1. YMgB [Cmcm, No. 63]: r²SCAN ΔH$_f$ -0.34 eV atom⁻¹
2. MoSi2-type Zr2Pd [I4/mmm], +4.5% shear strain between [110] and [001]: GGA-PBEsol (remark: without LO-TO splitting) ω$_{max}$(Γ) 230 1/cm